Calculations on AlFe2B2 (Pbam, #55) with r²SCAN yield a magnetic moment per formula unit of 3.0 μB. Calculations on LaCo6Zn6 (Immm) with r²SCAN yield a magnetic moment per formula unit of 8.45 μB. With HSE, we obtain for MgZrN2 (I41/amd) a magnetic moment per formula unit of 0.00 μB.